Calculated properties

Task: estimate the r2SCAN meta-GGA result for WSiO5 (No. 62).
Answer: volume of the unit cell 401.8 Å³ and number of formula units Z 4

Q: What does vdW-DF3-opt1 give for RuRhGa2 (P4/mmm)?
A: The volume of the unit cell is 53.86 Å³ and the number of atoms in the cell is 4.

Task: estimate the r2SCAN meta-GGA result for Rb2LiGaF6 (P4/mmm).
Answer: volume of the unit cell (10 atoms) 139.9 Å³

Task: estimate the HSE06 hybrid DFT result for HgCd3STe3 (R3m).
Answer: volume of the unit cell (hexagonal axes) 785.9 Å³, number of atoms in the cell 24 and volume per atom 32.74 Å³

Task: estimate the r²SCAN+rVV10 result for CuNi2W (No. 123).
Answer: volume of the unit cell 47.57 Å³ and number of atoms in the cell 4

Task: estimate the OFR2 result for LaBa2SbO6 (No. 225).
Answer: volume of the unit cell 642.5 Å³ and number of formula units Z 4

Q: What does r²SCAN+rVV10 give for SnGaNi (No. 216)?
A: The volume of the unit cell (Z = 4) is 203.9 Å³.

Q: What does MACE-MPA-0+D3(BJ) (machine-learned potential) give for Sb2O2S (No. 11)?
A: The volume of the unit cell is 200.8 Å³, the number of atoms in the cell is 10 and the volume per atom is 20.08 Å³.

Task: estimate the r²SCAN+D3(BJ) result for W2Ir2ZrHf (No. 44).
Answer: volume of the unit cell 207.0 Å³ and number of formula units Z 2

Q: What does r2SCAN meta-GGA give for Zn3SrBa2O6 (No. 5)?
A: The volume of the unit cell is 389.0 Å³ and the number of formula units Z is 2.

Task: estimate the DFT (PBE) result for SnPdMgLi (No. 216).
Answer: volume of the unit cell 276.8 Å³ and number of formula units Z 4

Q: What does r2SCAN meta-GGA give for HfZrTi2N4 (Fmmm)?
A: The volume of the unit cell (32 atoms) is 345.5 Å³ and the volume per atom is 10.80 Å³.